Calculated properties

Calculations on ZrIr$_{2}$Ga (space group I4/mmm) with DFT (PBEsol) yield a bulk modulus B of 231 GPa.

With HSE06+D3, we obtain for CaAt2 (space group P-3m1) a bulk modulus B of 10 GPa.

Calculations on Nd5AsSe5 (space group C2/m) with r2SCAN meta-GGA yield a bulk modulus B of 63 GPa.

With PET-OMat-S+D3(BJ) (machine-learned potential), we obtain for Ba2SnBi2 (space group C2/m) a bulk modulus B of 29 GPa.

Calculations on TiVNi4Zn2Sb4 (space group P-42m) with r2SCAN meta-GGA yield a bulk modulus B of 121 GPa.

Calculations on Cu2HgGeTe3S (space group Cm) with r2SCAN+rVV10 yield a bulk modulus B of 59 GPa.

Calculations on beta-brass (CuZn) (space group Pm$\bar{3}$m) with optB88-vdW yield a bulk modulus B of 115 GPa. Experimentally, CuZn (Pm-3m) has a bulk modulus of 116.2 GPa (298 K, adiabatic).

Calculations on HoWC$_{2}$ (space group Pnma) with r2SCAN meta-GGA yield a bulk modulus B of 222 GPa.

With r2SCAN meta-GGA, we obtain for Cs$_{3}$HSe$_{2}$O$_{8}$ phase III a bulk modulus B of 22 GPa.

With PET-MAD-S 1.6 (machine-learned potential), we obtain for V$_{5}$Pt$_{3}$ (space group P$\bar{4}$m2) a bulk modulus B of 223 GPa.

With PET-OMAD-S (machine-learned potential), we obtain for HfRuSi (space group Pnma) a bulk modulus B of 187 GPa.

With r2SCAN+rVV10, we obtain for PdTeI (space group P4$_{2}$/mmc) a bulk modulus B of 32 GPa.